GGA-PBEsol predicts that Co4CuFePd6 in Pmm2, orthorhombic has a cell volume of 154.3 Å³, a number of atoms in the cell of 12 and a volume per atom of 12.86 Å³. GGA-PBEsol predicts that FeGa4 in Im-3m, cubic (remark: doubtful) has a cell volume V (Z = 2) of 166.0 Å³. PET-OMat-S (machine-learned potential) gives Cd4ZnS4Se in Imm2 a unit-cell volume of 511.2 Å³ and a number of formula units Z of 2. HSE predicts that CuGe2La2Ni in P-6m2, hexagonal has a volume of the conventional unit cell of 130.7 Å³, a number of formula units Z of 1 and a volume per atom of 21.78 Å³.